Computed values

## MnZn4 (space group C2/m)
DFT-r2SCAN results
net moment per formula unit: 0.00 μB

## sodium iron trifluoride (space group #62)
r2SCAN+U results
total moment μ$_{tot}$: 0.00 μB per formula unit